r²SCAN+U predicts that orthorhombic Li$_5$CrF$_8$ [Cmmm] has a Cr 3d orbital occupancy per atom of 3.9, a Cr 3d-band center vs. VBM (occupied states) of -2.09 eV, a F 2p orbital occupancy per atom of 5.7 and a F 2p-band center vs. VBM (occupied states) of -3.52 eV.
DFT-r2SCAN gives monoclinic Sb$_2$(SO$_4$)$_3$ [P2$_1$/c] a Sb 5s orbital occupancy per atom of 1.8, a Sb 5s-band center vs. VBM (occupied states) of -5.75 eV, a Sb 5p orbital occupancy per atom of 1.3, a Sb 5p-band center vs. VBM (occupied states) of -4.94 eV, a S 3p orbital occupancy per atom of 1.2 and a S 3p-band center vs. VBM (occupied states) of -6.46 eV.
DFT-r2SCAN gives CaS2O7 [P-1] a S 3p orbital occupancy per atom of 1.3, a S 3p-band center vs. VBM (occupied states) of -6.11 eV, an O 2p orbital occupancy per atom of 4.9 and an O 2p-band center vs. VBM (occupied states) of -2.70 eV.
DFT-r2SCAN gives rhombohedral Ni$_3$Bi$_2$Se$_2$ [R-3m] a Se 4p orbital occupancy per atom of 4.5 and an E$_F$-referenced center of mass of the occupied Se 4p partial DOS of -4.70 eV.